DFT results

When Pt₂MoSiGe₂ (#26) is calculated with PBEsol+DMFT, the linear specific heat coefficient γ is 3.540 mJ/(mol K²).